When KCrP$_2$Se$_3$S$_4$ in C2 is calculated with r²SCAN+rVV10 shifted to the HSE06 gap, the calculated onset above band gap is 0.06 eV, the onset of direct absorption at 10 per μm is 3.15 eV, the direct absorption at 589 nm is 0.00 per μm and the efficiency of an ideal solar cell 0.5 μm thick by direct absorption is 7.8 %. When CaPd$_3$F$_9$ in Cc is calculated with r²SCAN shifted to the HSE06 gap, the calculated onset above band gap is 0.02 eV, the onset of direct absorption at 10 per μm is 2.25 eV, the direct absorption at 589 nm is 0.00 per μm and the efficiency of an ideal solar cell 0.5 μm thick by direct absorption is 17.9 %.